Simulation summary

epsilon-SnCu₃ (Cmcm, No. 63) by rVV10 → volume of the unit cell (Z = 20) 1195 Å³
Hf3PtS7Se (P3m1) by DFT-LDA → cell volume 242.0 Å³, number of atoms in the cell 12, volume per atom 20.17 Å³
Pd3Ag (I4/mmm) by MACE-MPA-0 (machine-learned potential) → volume of the unit cell 128.5 Å³, number of atoms in the cell 8
CdCu₂O₄ (C2/m, No. 12) by r2SCAN+rVV10 → unit cell volume 158.2 Å³, number of formula units Z 2, volume per atom 11.30 Å³
FeMn₂O₃ (I4̄m2, No. 119) by r2SCAN+U → cell volume (Z = 2) 153.8 Å³
OsZrB (I4₁/amd, No. 141) by DFT (r2SCAN) → unit cell volume (24 atoms) 323.5 Å³
WRuO₅ (I4mm, No. 107) by DFT (PBEsol) → volume of the conventional unit cell (Z = 2) 235.2 Å³, volume per atom 16.80 Å³
V₃Cr₂O₉ (Cc, No. 9) by PBE+U → cell volume (Z = 4) 710.6 Å³
NbBiSe₄ (P6̄m2, No. 187) by PBE+D3(BJ) → cell volume 144.1 Å³, number of atoms in the cell 6
WK₂O₄ (C2/m, No. 12) by r2SCAN+rVV10 → volume of the conventional unit cell 497.0 Å³, number of formula units Z 4, volume per atom 17.75 Å³
Al₂Ga₂P₃As (R3m, No. 160) by DFT (r2SCAN) → volume of the unit cell (hexagonal axes) 503.8 Å³, number of formula units Z 3
SiCl₄ (I4̄3m, No. 217) by PBEsol+D3(BJ) → volume of the conventional unit cell 309.6 Å³, number of formula units Z 2, volume per atom 30.96 Å³